rhombohedral Sr₄Se₃ (space group R-3m) by r²SCAN+rVV10 => plasma energy ħω_p 1.09 eV, √⟨v_F²⟩ 2.78 ×10⁵ m/s, interconnect figure of merit ρλ 120 ×10⁻¹⁶ Ω m², minimum plasma frequency 0.51 eV, maximum Drude plasma frequency 1.29 eV, resistivity × MFP along the best axis 86.6 ×10⁻¹⁶ Ω m²
tetragonal LaSnO(2 0 1) surface (space group P4/nmm) by r²SCAN+rVV10 => work function Φ 2.70 eV
Cd2SnO4 (space group Pbam), holes by r²SCAN with spin–orbit coupling (remark: The undoped crystal's own electrons and holes change the coefficient by 10 μV/K or more up to 10¹⁸ per cm³ at 900 K, and the second set's often at heavier doping and lower temperature too. Those values hang on the gap, and on giving electrons and holes the same relaxation time. r2SCAN usually makes a gap too narrow. HSE06 gives these bands a gap of 2.05 eV) => S at carrier concentration 1e+18 cm⁻³ and T = 300 K 746 uV/K, S at carrier concentration 1e+19 cm⁻³ and T = 300 K 548 uV/K, S at carrier concentration 1e+20 cm⁻³ and T = 300 K 350 uV/K, S at carrier concentration 1e+21 cm⁻³ and T = 300 K 157 uV/K
cubic AcRuO₃ (space group Pm-3m) by constrained RPA (on r²SCAN's bands without spin) => on-site exchange interaction J of the frontier d bands in the constrained random-phase approximation 0.30 eV, energy needed to transfer an electron from one ion to another, normalized by its orbitals' broadening from hopping 0.70, correlation strength U/W of the frontier d bands from constrained RPA 0.89, on-site Coulomb repulsion U in the frontier d bands from constrained RPA 2.9 eV
monoclinic Ag₅InF₈ (space group C2/m) by r2SCAN => me* (DOS) 0.49 m₀, effective DOS Nc (T = 300 K) 8.7e+18 cm⁻³, splitting between the lowest and second-lowest conduction bands 4.17 eV, mh* 9.9 m₀, valence band DOS mass 16 m₀, Nv at 300 K 1.6e+21 cm⁻³
monoclinic Ba₂Sr₃Ga₂ (space group C2/m) by r2SCAN => volume dependence of the magnetic moment, ∂ln m/∂ln V 0.94, hydrostatic bulk modulus 15.2 GPa
triclinic CrO(PO₄) (space group P-1) by r²SCAN+U shifted to the HSE06 gap => n∞ 1.99, electronic part of the relative permittivity (εel) 3.98, index of refraction at 589 nm 2.07, Δn(λ → ∞) 0.089, Δn at 589 nm 0.094, Abbe number (νd) 17
tetragonal Ti₄Mo₃ (space group I4/mmm) by PBEsol => average volume per atom 15.8 Å³ per atom